DFT results

We ran r²SCAN on GeHf2Sb (R3m) and found that its Vzz at the Ge nucleus is 4.00 ×10²¹ V/m², its ηQ(Ge) is 0.00, its Ge quadrupolar coupling magnitude is 18.9 MHz, its maximum germanium nuclear quadrupole resonance (NQR) frequency is 3.16 MHz, its Vzz at the Sb nucleus is 2.10 ×10²¹ V/m² and its ηQ(Sb) is 0.00.
We ran r2SCAN+U on CaO6PuY (P-31c) and found that its Vzz at the O nucleus is 5.01 ×10²¹ V/m², its ηQ(O) is 0.14, its O quadrupolar coupling magnitude is 3.10 MHz and its maximum oxygen nuclear quadrupole resonance (NQR) frequency is 0.926 MHz.
We ran r²SCAN on Cu2Ge4HfTi (P4mm) and found that its Vzz at the Hf nucleus is 1.75 ×10²¹ V/m², its ηQ(Hf) is 0.00, its Hf quadrupolar coupling magnitude is 142 MHz, its maximum hafnium nuclear quadrupole resonance (NQR) frequency is 30.5 MHz, its Vzz at the Ti nucleus is -1.16 ×10²¹ V/m² and its ηQ(Ti) is 0.00.
We ran r²SCAN on AsCo2NSr (Cmcm) and found that its Vzz at the N nucleus is 1.25 ×10²¹ V/m², its ηQ(N) is 0.92, its N quadrupolar coupling magnitude is 0.618 MHz and its maximum nitrogen nuclear quadrupole resonance (NQR) frequency is 0.605 MHz.
We ran r²SCAN on BrCa2N2 (C2/c) and found that its Vzz at the Ca nucleus is 2.06 ×10²¹ V/m², its ηQ(Ca) is 0.72, its Ca quadrupolar coupling magnitude is 2.03 MHz, its maximum calcium nuclear quadrupole resonance (NQR) frequency is 0.411 MHz, its Vzz at the N nucleus is -7.58 ×10²¹ V/m² and its ηQ(N) is 0.20.
When CdH2S2 (P-1) is calculated with r2SCAN+rVV10, the Vzz at the Cd nucleus is 5.25 ×10²¹ V/m² and the ηQ(Cd) is 0.46.
When Gd3MnB7 (Cmcm) is calculated with r²SCAN, the Vzz at the Mn nucleus is 4.26 ×10²¹ V/m², the ηQ(Mn) is 0.14, the Mn quadrupolar coupling magnitude is 34.0 MHz and the maximum manganese nuclear quadrupole resonance (NQR) frequency is 10.2 MHz.
We ran r²SCAN on AlCa2Ir2Sn3 (Cm) and found that its Vzz at the Al nucleus is 3.80 ×10²¹ V/m², its ηQ(Al) is 0.06, its Al quadrupolar coupling magnitude is 13.5 MHz and its maximum aluminum nuclear quadrupole resonance (NQR) frequency is 4.04 MHz.
We ran r²SCAN on BiMg15 (P-6m2) and found that its Vzz at the Bi nucleus is 12.9 ×10²¹ V/m², its ηQ(Bi) is 0.00, its Bi quadrupolar coupling magnitude is 132 MHz and its maximum bismuth nuclear quadrupole resonance (NQR) frequency is 21.9 MHz.
We ran r²SCAN on CrNiRh2 (I4/mmm) and found that its Vzz at the Cr nucleus is 1.92 ×10²¹ V/m², its ηQ(Cr) is 0.31, its Cr quadrupolar coupling magnitude is 6.97 MHz, its maximum chromium nuclear quadrupole resonance (NQR) frequency is 3.54 MHz, its Vzz at the Ni nucleus is 1.76 ×10²¹ V/m² and its ηQ(Ni) is 0.52.
When Cs2LiP (Cmcm) is calculated with r2SCAN+rVV10, the Vzz at the Cs nucleus is -8.04 ×10²¹ V/m², the ηQ(Cs) is 0.42, the Cs quadrupolar coupling magnitude is 0.667 MHz, the maximum cesium nuclear quadrupole resonance (NQR) frequency is 0.140 MHz, the Vzz at the Li nucleus is -0.50 ×10²¹ V/m² and the ηQ(Li) is 0.08.
When AgNiTe (P4/nmm) is calculated with r²SCAN, the Vzz at the Ag nucleus is -2.47 ×10²¹ V/m², the ηQ(Ag) is 0.00, the Vzz at the Ni nucleus is 2.38 ×10²¹ V/m², the ηQ(Ni) is 0.00, the Ni quadrupolar coupling magnitude is 9.32 MHz and the maximum nickel nuclear quadrupole resonance (NQR) frequency is 4.66 MHz.
When K3Tl3SnBr8 (R-3m) is calculated with r2SCAN+rVV10, the Vzz at the K nucleus is 0.61 ×10²¹ V/m², the ηQ(K) is 0.63, the K quadrupolar coupling magnitude is 0.893 MHz, the maximum potassium nuclear quadrupole resonance (NQR) frequency is 0.475 MHz, the Vzz at the Tl nucleus is 3.71 ×10²¹ V/m² and the ηQ(Tl) is 0.52.
When Rh3GaB (P63/mmc) is calculated with r²SCAN, the Vzz at the Rh nucleus is 2.09 ×10²¹ V/m², the ηQ(Rh) is 0.99, the Vzz at the Ga nucleus is -0.07 ×10²¹ V/m², the ηQ(Ga) is 0.00, the Ga quadrupolar coupling magnitude is 0.298 MHz and the maximum gallium nuclear quadrupole resonance (NQR) frequency is 0.149 MHz.
When TlH3F4 (R-3c) is calculated with r²SCAN, the Vzz at the Tl nucleus is 2.58 ×10²¹ V/m², the ηQ(Tl) is 0.00, the Vzz at the H nucleus is 2.54 ×10²¹ V/m², the ηQ(H) is 0.01, the H quadrupolar coupling magnitude is 0.175 MHz and the maximum hydrogen nuclear quadrupole resonance (NQR) frequency is 0.132 MHz.
When Ca10AlTi8NbSi10O50 (P-1) is calculated with r²SCAN, the Vzz at the Al nucleus is -2.65 ×10²¹ V/m², the ηQ(Al) is 0.42, the Al quadrupolar coupling magnitude is 9.40 MHz, the maximum aluminum nuclear quadrupole resonance (NQR) frequency is 2.73 MHz, the Vzz at the Nb nucleus is -23.8 ×10²¹ V/m² and the ηQ(Nb) is 0.22.
When BaCaS2 (P4/nmm) is calculated with r2SCAN+rVV10, the Vzz at the Ba nucleus is 5.67 ×10²¹ V/m², the ηQ(Ba) is 0.00, the Ba quadrupolar coupling magnitude is 32.3 MHz, the maximum barium nuclear quadrupole resonance (NQR) frequency is 16.2 MHz, the Vzz at the Ca nucleus is -2.68 ×10²¹ V/m² and the ηQ(Ca) is 0.00.
We ran r²SCAN on eta-Fe3Mo3N and found that its Vzz at the Mo nucleus is 3.33 ×10²¹ V/m², its ηQ(Mo) is 0.71, its Mo quadrupolar coupling magnitude is 1.77 MHz, its maximum molybdenum nuclear quadrupole resonance (NQR) frequency is 0.491 MHz, its Vzz at the N nucleus is 0.14 ×10²¹ V/m² and its ηQ(N) is 0.00.
When Ag2Cs2F7K (I4/mmm) is calculated with r²SCAN, the Vzz at the Cs nucleus is -0.70 ×10²¹ V/m², the ηQ(Cs) is 0.00, the Cs quadrupolar coupling magnitude is 0.058 MHz, the maximum cesium nuclear quadrupole resonance (NQR) frequency is 0.012 MHz, the Vzz at the K nucleus is 0.09 ×10²¹ V/m² and the ηQ(K) is 0.00.
We ran r2SCAN+U on Rb2CuPdF6 (I4/mmm) and found that its Vzz at the Rb nucleus is 1.11 ×10²¹ V/m², its ηQ(Rb) is 0.00, its Rb quadrupolar coupling magnitude is 3.58 MHz, its maximum rubidium nuclear quadrupole resonance (NQR) frequency is 1.79 MHz, its Vzz at the Cu nucleus is -22.9 ×10²¹ V/m² and its ηQ(Cu) is 0.00.
When Ca3Au4In (R-3m) is calculated with r²SCAN, the Vzz at the In nucleus is 2.12 ×10²¹ V/m², the ηQ(In) is 0.00, the In quadrupolar coupling magnitude is 39.6 MHz and the maximum indium nuclear quadrupole resonance (NQR) frequency is 6.60 MHz.
We ran r²SCAN on AuC2SiV4 (P-6m2) and found that its Vzz at the Si nucleus is -6.95 ×10²¹ V/m², its ηQ(Si) is 0.00 and its ηQ(C) is 0.00.
We ran r²SCAN on AgAuPt (C2/m) and found that its Vzz at the Ag nucleus is -2.42 ×10²¹ V/m² and its ηQ(Ag) is 0.77.
When C2H6Cd3I6N2O2 (Pnnm) is calculated with r2SCAN+rVV10, the Vzz at the N nucleus is -5.43 ×10²¹ V/m², the ηQ(N) is 0.28, the N quadrupolar coupling magnitude is 2.68 MHz and the maximum nitrogen nuclear quadrupole resonance (NQR) frequency is 2.20 MHz.
We ran r²SCAN on CdF6Na2Sr (P21/c) and found that its Vzz at the Na nucleus is -1.04 ×10²¹ V/m², its ηQ(Na) is 0.40, its Na quadrupolar coupling magnitude is 2.61 MHz, its maximum sodium nuclear quadrupole resonance (NQR) frequency is 1.34 MHz, its Vzz at the Sr nucleus is -7.75 ×10²¹ V/m² and its ηQ(Sr) is 0.89.
We ran r²SCAN on Ti2GaSi (Amm2) and found that its Vzz at the Ga nucleus is -2.00 ×10²¹ V/m², its ηQ(Ga) is 0.55, its Ga quadrupolar coupling magnitude is 8.29 MHz, its maximum gallium nuclear quadrupole resonance (NQR) frequency is 4.35 MHz, its Vzz at the Si nucleus is -0.96 ×10²¹ V/m² and its ηQ(Si) is 0.05.
When Y3Mg3PdPtCu (P-6) is calculated with r²SCAN, the Vzz at the Y nucleus is 4.18 ×10²¹ V/m², the ηQ(Y) is 0.47, the Vzz at the Mg nucleus is -0.39 ×10²¹ V/m², the ηQ(Mg) is 0.12, the Mg quadrupolar coupling magnitude is 1.87 MHz and the maximum magnesium nuclear quadrupole resonance (NQR) frequency is 0.559 MHz.
When Co2Hf5Ir (I4/mcm) is calculated with r²SCAN, the Vzz at the Co nucleus is 5.33 ×10²¹ V/m², the ηQ(Co) is 0.73, the Co quadrupolar coupling magnitude is 54.2 MHz and the maximum cobalt nuclear quadrupole resonance (NQR) frequency is 11.0 MHz.
We ran r2SCAN+rVV10 on AgAlCl6Tl2 (P-3m1) and found that its Vzz at the Tl nucleus is 1.07 ×10²¹ V/m², its ηQ(Tl) is 0.00, its Vzz at the Ag nucleus is -3.05 ×10²¹ V/m², its ηQ(Ag) is 0.00, its Vzz at the Al nucleus is 0.10 ×10²¹ V/m² and its ηQ(Al) is 0.00.
When CoMnY2 (R3m) is calculated with r2SCAN+rVV10, the Vzz at the Mn nucleus is 1.52 ×10²¹ V/m², the ηQ(Mn) is 0.00, the Mn quadrupolar coupling magnitude is 12.2 MHz, the maximum manganese nuclear quadrupole resonance (NQR) frequency is 3.65 MHz, the Vzz at the Co nucleus is -2.38 ×10²¹ V/m² and the ηQ(Co) is 0.00.
When DyCo(CN)6·4H2O (Cmcm) is calculated with r2SCAN+rVV10, the Vzz at the Co nucleus is 0.33 ×10²¹ V/m², the ηQ(Co) is 0.31, the Co quadrupolar coupling magnitude is 3.31 MHz and the maximum cobalt nuclear quadrupole resonance (NQR) frequency is 0.703 MHz.
When AgBa2Pt4Sn3 (P-4m2) is calculated with r²SCAN, the Vzz at the Ba nucleus is -2.19 ×10²¹ V/m², the Ba quadrupolar coupling magnitude is 12.5 MHz, the maximum barium nuclear quadrupole resonance (NQR) frequency is 6.30 MHz, the Vzz at the Ag nucleus is 4.41 ×10²¹ V/m² and the ηQ(Ag) is 0.00.